compound & symmetry & theory & result \\
\hline
lithium strontium germanate & I$\bar{4}$2m & DFT (r2SCAN) & cell volume (16 atoms) 187.5 Å³; volume per atom 11.72 Å³ \\
L21 InCu$_2$Sc & - & PET-OMAD-S (machine-learned potential) & unit-cell volume 252.0 Å³; number of formula units Z 4 \\
wurtzite mercuric telluride & - & DFT-PBEsol & unit-cell volume (Z = 2) 138.5 Å³ \\
heazlewoodite (nickel subsulphide) & - & SCAN & cell volume V (hexagonal axes) 195.5 Å³; number of atoms in the cell 15 \\
YTaGe & P4/nmm & HISS & volume of the conventional unit cell (Z = 2) 125.7 Å³ \\
Rh$_2$Ni$_2$Co$_5$ & P$\bar{1}$ & DFT (r2SCAN) & cell volume V (9 atoms) 104.3 Å³; volume per atom 11.59 Å³ \\
SbTe4 & P4/mcc & DFT-PBE & unit-cell volume (Z = 2) 338.3 Å³ \\
lithium nitrate & R$\bar{3}$c & r²SCAN+rVV10 & unit cell volume (hexagonal axes, 30 atoms) 276.3 Å³; volume per atom 9.210 Å³ \\
Ti$_3$Si$_4$C$_7$ & R3m & DFT-PBEsol & unit cell volume (hexagonal axes) 478.1 Å³; number of atoms in the cell 42 \\
TaNb2Mo3 & P4/mmm & PET-OMat-S (machine-learned potential) & unit cell volume (Z = 1) 101.4 Å³ \\
InSbSe4 & P2/m & r²SCAN+rVV10 & unit cell volume (Z = 1) 156.0 Å³ \\
CuFrF$_3$ & C2 & DFT (r2SCAN) & cell volume V 532.8 Å³; number of atoms in the cell 30 \\
Zn$_5$Mg$_3$Se$_6$Te$_2$ & P1 & DFT (LDA) & unit-cell volume 391.4 Å³; number of formula units Z 1 \\
antifluorite disodium selenide & Fm$\bar{3}$m & r²SCAN+D3(BJ) & unit-cell volume 303.4 Å³; number of atoms in the cell 12; volume per atom 25.29 Å³ \\
plutonium ditelluride & P4/nmm & PET-OMat-S (machine-learned potential) & unit cell volume (Z = 2) 175.3 Å³; volume per atom 29.21 Å³ \\
Zn$_2$CuHf$_4$ & Cmmm & DFT (r2SCAN) & unit cell volume (Z = 2) 250.5 Å³; volume per atom 17.89 Å³ \\